With r²SCAN, we obtain for orthorhombic ZnGaPS in Pmn2₁, #31 an E_form of -0.74 eV/atom.